With r2SCAN meta-GGA, we obtain for a Na interstitial in quartz (SiO$_2$) (P3$_2$21) (remark: the host may rearrange around Na_i(-1)) a metastable (0/−) thermodynamic transition level above the valence band edge of 5.37 eV.
With r²SCAN shifted to the HSE06 gap + spin-orbit coupling, we obtain for ThNH (F$\bar{4}$3m) a static index of refraction (electronic only) of 2.54, an ε$_{inf}$ of 6.44, a refractive index at 589 nm of 2.67, an Abbe's number of 16, a direct absorption edge (α = 1 μm⁻¹) of 3.78 eV and a computed onset–gap separation (E$_{onset}$ − E$_{gap}$) of 0.74 eV.
With r²SCAN+rVV10, we obtain for ScOCl (Pmmn) a Bader partial charge averaged over Sc sites of 2.07 e, a Bader partial charge averaged over O sites of -1.37 e and a Bader partial charge averaged over Cl sites of -0.70 e.
Calculations on p-type transport in RhSbS (P2$_1$3) with HSE06 + spin-orbit coupling yield a max. power factor/τ (T = 300 K) of 20 ×10¹⁰ W/(m K² s), a max. power factor/τ (T = 600 K) of 54 ×10¹⁰ W/(m K² s) and a max. power factor/τ (T = 900 K) of 79 ×10¹⁰ W/(m K² s).